[revPBE] MgNi3C (Pm-3m): spin moment at the Ni site = 0.00 μB
[r2SCAN meta-GGA] Li3NiCoMnO6 (C2): spin moment at the Ni site = 1.60 μB, spin moment at the Mn site = 2.54 μB